First-principles data

1. Fe₃Al₂Si₃ (iron aluminum silicide) (P1̄, no. 2): r²SCAN + spin-orbit coupling (remark: The undoped crystal's own electrons and holes change the coefficient by 10 μV/K or more up to 10¹⁹ per cm³ at 600 K and up to 10²⁰ at 900 K, and the second set's often at heavier doping and lower temperature too. Those values hang on the gap, and on giving electrons and holes the same relaxation time. HSE06 gives these bands a gap of 1.00 eV) ni at 300 K 4e+16 per cm³, ni at 600 K 8.1e+18 per cm³, ni at 900 K 6.6e+19 per cm³
2. Mg2ZnN2 (I4/mmm): r²SCAN + spin-orbit coupling (remark: The undoped crystal's own electrons and holes change the coefficient by 10 μV/K or more up to 10¹⁸ per cm³ at 600 K and up to 10¹⁹ at 900 K, and the second set's often at heavier doping and lower temperature too. Those values, of which some even have their sign reversed, hang on the gap, and on giving electrons and holes the same relaxation time. r2SCAN usually makes a gap too narrow. HSE06 gives these bands a gap of 1.33 eV) ni at 600 K 2.1e+17 per cm³, ni at 900 K 4.1e+18 per cm³
3. MgHgSe₂ (magnesium mercury selenide) (Cm, no. 8): r²SCAN + spin-orbit coupling (remark: The undoped crystal's own electrons and holes change the coefficient by 10 μV/K or more up to 10¹⁸ per cm³ at 900 K, and the second set's often at heavier doping and lower temperature too. Those values hang on the gap, and on giving electrons and holes the same relaxation time. r2SCAN usually makes a gap too narrow. HSE06 gives these bands a gap of 1.43 eV) ni at 600 K 1.2e+15 per cm³, ni at 900 K 6.6e+16 per cm³
4. TeSeO (P21/m): HSE06 + spin-orbit coupling ni at 900 K 9.7e+14 per cm³
5. tetraindium tritelluride (In₄Te₃) (Pnnm, no. 58): r²SCAN + spin-orbit coupling (remark: The undoped crystal's own electrons and holes change the coefficient by 10 μV/K or more up to 10¹⁸ per cm³ at 600 K and up to 10¹⁹ at 900 K, and the second set's often at heavier doping and lower temperature too. Those values, of which some even have their sign reversed, hang on the gap, and on giving electrons and holes the same relaxation time. r2SCAN usually makes a gap too narrow. HSE06 gives these bands a gap of 0.44 eV) ni at 300 K 9.5e+15 per cm³, ni at 600 K 6.6e+17 per cm³, ni at 900 K 5e+18 per cm³
6. Cu₂HgSSe₃Sn (Cm, no. 8): r²SCAN + spin-orbit coupling (remark: The undoped crystal's own electrons and holes change the coefficient by 10 μV/K or more up to 10¹⁹ per cm³ at 300 K, up to 10²⁰ at 600 K and up to 10²⁰ at 900 K, and the second set's often at heavier doping and lower temperature too. Those values, of which some even have their sign reversed, hang on the gap, and on giving electrons and holes the same relaxation time. r2SCAN can close a real gap. HSE06 gives these bands a gap of 0.40 eV) ni at 300 K 3e+18 per cm³, ni at 600 K 1.2e+19 per cm³, ni at 900 K 3.2e+19 per cm³
7. AsBa₆P₃ (R3, no. 146): r²SCAN + spin-orbit coupling (remark: The undoped crystal's own electrons and holes change the coefficient by 10 μV/K or more up to 10¹⁸ per cm³ at 900 K, and the second set's often at heavier doping and lower temperature too. Those values hang on the gap, and on giving electrons and holes the same relaxation time. r2SCAN usually makes a gap too narrow. HSE06 gives these bands a gap of 1.43 eV) ni at 900 K 1.6e+17 per cm³
8. orthorhombic Cu2GeSe3 (Imm2): r²SCAN + spin-orbit coupling (remark: The undoped crystal's own electrons and holes change the coefficient by 10 μV/K or more up to 10²¹ per cm³ at 300 K, up to 10²¹ at 600 K and up to 10²¹ at 900 K, and the second set's often at heavier doping and lower temperature too. Those values, of which some even have their sign reversed, hang on the overlap, and on giving electrons and holes the same relaxation time. r2SCAN can close a real gap) ni at 300 K 2.2e+20 per cm³, ni at 600 K 2.8e+20 per cm³, ni at 900 K 3.7e+20 per cm³
9. niobium iron antimonide half-Heusler: HSE06 + spin-orbit coupling ni at 900 K 9.4e+16 per cm³
10. BaPdF4 (I4/mcm): r²SCAN + spin-orbit coupling (remark: The undoped crystal's own electrons and holes change the coefficient by 10 μV/K or more up to 10¹⁸ per cm³ at 900 K, and the second set's often at heavier doping and lower temperature too. Those values hang on the gap, and on giving electrons and holes the same relaxation time. r2SCAN usually makes a gap too narrow. HSE06 gives these bands a gap of 3.75 eV; The holes are so heavy that they may hop rather than move in bands, which the calculation assumes) ni at 900 K 2.2e+16 per cm³
11. SrCaTe₂ (strontium calcium telluride) (R3̄m, no. 166): r²SCAN + spin-orbit coupling ni at 900 K 1.5e+15 per cm³
12. MgZnTe₂ (magnesium zinc telluride) (R3m, no. 160): r²SCAN + spin-orbit coupling ni at 900 K 7.8e+14 per cm³
13. AsInSe₃ (C2/m, no. 12): r²SCAN + spin-orbit coupling (remark: The undoped crystal's own electrons and holes change the coefficient by 10 μV/K or more up to 10¹⁹ per cm³ at 600 K and up to 10²⁰ at 900 K, and the second set's often at heavier doping and lower temperature too. Those values, of which some even have their sign reversed, hang on the gap, and on giving electrons and holes the same relaxation time. r2SCAN usually makes a gap too narrow. HSE06 gives these bands a gap of 0.87 eV) ni at 300 K 1.1e+16 per cm³, ni at 600 K 1.7e+18 per cm³, ni at 900 K 1.1e+19 per cm³
14. arsenic triselenide (As₂Se₃) (C2/m, no. 12): r²SCAN + spin-orbit coupling (remark: The undoped crystal's own electrons and holes change the coefficient by 10 μV/K or more up to 10¹⁸ per cm³ at 600 K and up to 10¹⁹ at 900 K, and the second set's often at heavier doping and lower temperature too. Those values, of which some even have their sign reversed, hang on the gap, and on giving electrons and holes the same relaxation time. r2SCAN usually makes a gap too narrow. HSE06 gives these bands a gap of 1.03 eV) ni at 600 K 9.3e+16 per cm³, ni at 900 K 2.1e+18 per cm³